Computed values

Co1 Ge1 La1 (space group P4/nmm) by r²SCAN, with independent particles => film's extinction coefficient k at 193 nm 1.99, film's refractive index n at 193 nm 1.48
C3 Sc2 W1 (space group P3_112) by r²SCAN, with independent particles => film's extinction coefficient k at 193 nm 2.08, film's refractive index n at 193 nm 1.84, thickness for an optical density of 3 at 193 nm 51 nm
Mg1 O3 Sn1 (space group Pnma) by r²SCAN with the gap of HSE06, with independent particles => film's extinction coefficient k at 193 nm 0.32, film's refractive index n at 193 nm 2.14
Cu1 Sc2 Si2 (space group P4/mbm) by r²SCAN, with independent particles => film's extinction coefficient k at 193 nm 2.46, film's refractive index n at 193 nm 1.69
Ga1 In1 Mg2 N4 Sr1 (space group P4_2/m) by r²SCAN with the gap of HSE06, with independent particles => film's extinction coefficient k at 193 nm 1.21, film's refractive index n at 193 nm 2.11